First-principles data

r2SCAN run on orthorhombic YRhO₃(0 1 0) surface in Pnma, outermost layer half a plane of Rh, subsurface O finished: surface energy per unit area = 2.34 J/m^2
r2SCAN run on triclinic CaRuO₄ in P1̄ finished: theoretical direct band gap = 0.97 eV
HSE06 run on monoclinic TlCu₂SeS₂ in Cc finished: theoretical band-gap energy = 0.00 eV
r²SCAN+rVV10 run on film of Pmmn Ag₃Sn(001) on F4̄3m BeS(110) finished: shortest interfacial contact distance = 2.67 Å, interfacial dipole energy = -0.454 eV